DFT-PBE predicts that monoclinic Na$_{3}$Gd$_{3}$Mg$_{2}$S$_{8}$ (C2, #5) has a density of 4.03 g/cm³ and a cohesive energy of 4.32 eV/atom.
DFT-PBEsol predicts that tetragonal KPb$_{4}$S$_{5}$ (I4/m, #87) has a density of 6.68 g/cm³ and a states at Fermi level of 0.44 per eV per atom.
r2SCAN+rVV10 predicts that hexagonal gadolinium chloride has a density of 4.58 g/cm³, an energy above competing phases of -462 meV/atom and a cohesive energy of 4.75 eV/atom. Experimentally, it has a density of 4.52 g/cm³.
r2SCAN+U gives rhombohedral cobalt metasilicate (CoSiO$_{3}$) (R$\bar{3}$, #148) a density of 4.99 g/cm³ and an energy above competing phases of 91 meV/atom. When CoSiO3 (orthopyroxene, Pbca) is measured, the density is 4.222 g/cm³.